- monoclinic Pd<sub>8</sub>PtAs<sub>2</sub> in C2/m: r2SCAN volume of the conventional unit cell (Z = 2) 336.4 Å³, volume per atom 15.29 Å³